First-principles data

formula & symmetry & functional & remark & result \\
\hline
orthorhombic GeScSe₃ & Cmc2₁ & r²SCAN+SOC & The undoped crystal's own electrons and holes change the coefficient by 10 μV/K or more up to 10²¹ per cm³ at 300 K, up to 10²¹ at 600 K and up to 10²¹ at 900 K, and the second set's often at heavier doping and lower temperature too. Those values, of which some even have their sign reversed, hang on the overlap, and on giving electrons and holes the same relaxation time. r2SCAN can close a real gap. HSE06 gives these bands no gap & σ/τ (undoped, 300 K) 110 ×10¹⁸ per Ω m s; σ/τ (undoped, 600 K) 110 ×10¹⁸ per Ω m s; σ/τ (undoped, 900 K) 110 ×10¹⁸ per Ω m s \\
Ta2PdS6 & C2/m & HSE06+SOC & - & undoped σ/τ along the least conducting axis at room temperature 0.00077 ×10¹⁸ per Ω m s; undoped σ/τ along the least conducting axis at 600 K 0.032 ×10¹⁸ per Ω m s; undoped σ/τ along the least conducting axis at 900 K 0.13 ×10¹⁸ per Ω m s \\
TmPdAs & Pnma & r²SCAN+SOC & The undoped crystal's own electrons and holes change the coefficient by 10 μV/K or more up to 10¹⁹ per cm³ at 300 K, up to 10²⁰ at 600 K and up to 10²⁰ at 900 K, and the second set's often at heavier doping and lower temperature too. Those values, of which some even have their sign reversed, hang on the gap, and on giving electrons and holes the same relaxation time. r2SCAN usually makes a gap too narrow. In the DFT code and without spin-orbit coupling, HSE06 gives these bands no gap & intrinsic σ/τ along c at room temperature 1.7 ×10¹⁸ per Ω m s; intrinsic σ/τ along c at 600 K 5.0 ×10¹⁸ per Ω m s; intrinsic σ/τ along c at 900 K 8.8 ×10¹⁸ per Ω m s \\
La5YN6 & C2/m & r²SCAN+SOC & The undoped crystal's own electrons and holes change the coefficient by 10 μV/K or more up to 10¹⁸ per cm³ at 300 K, up to 10²⁰ at 600 K and up to 10²⁰ at 900 K, and the second set's often at heavier doping and lower temperature too. Those values, of which some even have their sign reversed, hang on the gap, and on giving electrons and holes the same relaxation time. r2SCAN usually makes a gap too narrow. HSE06 gives these bands a gap of 0.74 eV & σ/τ (undoped, 300 K) 0.030 ×10¹⁸ per Ω m s; σ/τ (undoped, 600 K) 1.0 ×10¹⁸ per Ω m s; σ/τ (undoped, 900 K) 4.3 ×10¹⁸ per Ω m s \\
monoclinic Cu₂O₇Sr₄ & P2₁/c & r²SCAN+SOC & The undoped crystal's own electrons and holes change the coefficient by 10 μV/K or more up to 10¹⁹ per cm³ at 900 K, and the second set's often at heavier doping and lower temperature too. Those values hang on the gap, and on giving electrons and holes the same relaxation time. r2SCAN usually makes a gap too narrow & σ/τ (undoped, 600 K) 0.00026 ×10¹⁸ per Ω m s; σ/τ (undoped, 900 K) 0.011 ×10¹⁸ per Ω m s \\
CuCo4GaS8 & F-43m & r²SCAN+SOC & The undoped crystal's own electrons and holes change the coefficient by 10 μV/K or more up to 10¹⁸ per cm³ at 600 K and up to 10²⁰ at 900 K, and the second set's often at heavier doping and lower temperature too. Those values, of which some even have their sign reversed, hang on the gap, and on giving electrons and holes the same relaxation time. r2SCAN usually makes a gap too narrow. HSE06 gives these bands a gap of 1.56 eV & σ/τ (undoped, 600 K) 0.0084 ×10¹⁸ per Ω m s; σ/τ (undoped, 900 K) 0.23 ×10¹⁸ per Ω m s \\
monoclinic BeCuGaSe₃ & Cm & r²SCAN+SOC & The undoped crystal's own electrons and holes change the coefficient by 10 μV/K or more up to 10¹⁸ per cm³ at 900 K, and the second set's often at heavier doping and lower temperature too. Those values hang on the gap, and on giving electrons and holes the same relaxation time. r2SCAN usually makes a gap too narrow. HSE06 gives these bands a gap of 1.78 eV & undoped electrical conductivity over relaxation time along the best-conducting direction at 600 K 0.00049 ×10¹⁸ per Ω m s; undoped electrical conductivity over relaxation time along the best-conducting direction at 900 K 0.027 ×10¹⁸ per Ω m s; undoped electrical conductivity over relaxation time along the second principal axis at 600 K 0.00027 ×10¹⁸ per Ω m s; undoped electrical conductivity over relaxation time along the second principal axis at 900 K 0.013 ×10¹⁸ per Ω m s; undoped σ/τ along the least conducting axis at 600 K 0.00017 ×10¹⁸ per Ω m s; undoped σ/τ along the least conducting axis at 900 K 0.0075 ×10¹⁸ per Ω m s \\
orthorhombic As & Cmce & HSE06+SOC & - & σ/τ (undoped, 300 K) 0.0055 ×10¹⁸ per Ω m s; σ/τ (undoped, 600 K) 0.21 ×10¹⁸ per Ω m s; σ/τ (undoped, 900 K) 0.97 ×10¹⁸ per Ω m s \\
hexagonal CaPbZn & P6₃mc & r²SCAN+SOC & The undoped crystal's own electrons and holes change the coefficient by 10 μV/K or more up to 10²⁰ per cm³ at 300 K, up to 10²⁰ at 600 K and up to 10²¹ at 900 K, and the second set's often at heavier doping and lower temperature too. Those values, of which some even have their sign reversed, hang on the overlap, and on giving electrons and holes the same relaxation time. r2SCAN can close a real gap. HSE06 gives these bands no gap & undoped conductivity σ along lattice vector a divided by scattering time τ at room temperature 71 ×10¹⁸ per Ω m s; undoped conductivity σ along lattice vector a divided by scattering time τ at 600 K 73 ×10¹⁸ per Ω m s; undoped conductivity σ along lattice vector a divided by scattering time τ at 900 K 76 ×10¹⁸ per Ω m s; intrinsic σ/τ along c at room temperature 29 ×10¹⁸ per Ω m s; intrinsic σ/τ along c at 600 K 30 ×10¹⁸ per Ω m s; intrinsic σ/τ along c at 900 K 34 ×10¹⁸ per Ω m s \\
tetragonal CuOScSe & P4/nmm & r²SCAN+SOC & - & σ/τ (undoped, 900 K) 0.0033 ×10¹⁸ per Ω m s \\
triclinic CrN₃Sr₂ & P-1 & r²SCAN+SOC & The undoped crystal's own electrons and holes change the coefficient by 10 μV/K or more up to 10¹⁸ per cm³ at 600 K and up to 10¹⁹ at 900 K, and the second set's often at heavier doping and lower temperature too. Those values, of which some even have their sign reversed, hang on the gap, and on giving electrons and holes the same relaxation time. r2SCAN usually makes a gap too narrow. HSE06 gives these bands a gap of 1.94 eV & σ/τ (undoped, 600 K) 0.0019 ×10¹⁸ per Ω m s; σ/τ (undoped, 900 K) 0.055 ×10¹⁸ per Ω m s \\
hexagonal Rb₂Se₂ & P-62m & HSE06+SOC & - & σ/τ (undoped, 900 K) 0.00032 ×10¹⁸ per Ω m s \\